GeRuO3 (R-3) by r²SCAN => total spin moment 0.00 μB per formula unit
Li2HF (Pmc21) by r²SCAN => total spin moment 0.00 μB per formula unit
AgAt (F-43m) by r²SCAN+rVV10 => total spin moment 0.00 μB per formula unit
ramsdellite MnO2 (Pnma) by LDA (remark: not the ground state) => total spin moment 3.0 μB per formula unit
Rb3Mo2Br9 (P63/mmc) by r²SCAN+rVV10 => total spin moment 0.00 μB per formula unit
CsTa2Se4 (Pmm2) by r²SCAN => total spin moment 0.00 μB per formula unit
YCu2Ge2 (I4/mmm) by r²SCAN => total spin moment 0.00 μB per formula unit
KBaPtAs (Pnma) by r²SCAN+rVV10 => total spin moment 0.00 μB per formula unit
Hf11VO24 (Pmm2) by r²SCAN (remark: another spin order may be lower) => total spin moment 1.00 μB per formula unit
Li2NdSi2 (P4/mmm) by GGA-PBE (remark: 4f moments left out) => total spin moment 0.00 μB per formula unit
FeAs (I41md) by MS1 (remark: another spin order may be lower) => total spin moment 1.62 μB per formula unit
CoNi2H4 (P4/mmm) by r²SCAN => total spin moment 0.00 μB per formula unit
SrBi7Cu7RuO8Se8 (Pm) by r²SCAN (remark: the magnetic order is undecided) => total spin moment 4.00 μB per formula unit
Ni2AuF6 (P21/c) by r²SCAN+U => total spin moment 0.00 μB per formula unit
CuRhO3 (Cmmm) by r²SCAN => total spin moment 0.79 μB per formula unit
MoHg7P13 (P-3) by r²SCAN (remark: the magnetic order is undecided) => total spin moment 3.00 μB per formula unit